DFT results

* LiErTe2 (R-3m): r²SCAN+rVV10 formation energy from the elements -1.51 eV per atom